Simulation summary

* Ge7S5Se2 [R-3m]: PET-OMat-S (machine-learned potential) (remark: without LO-TO splitting) maximum zone-center phonon frequency (no LO-TO splitting) 236 cm⁻¹